{"compound": "Hf₃Te₂", "space_group": "No. 139", "method": "phonons alone in r²SCAN, at 300 K", "electron mean free path λ at room temperature (r2SCAN) [nm]": 5.5}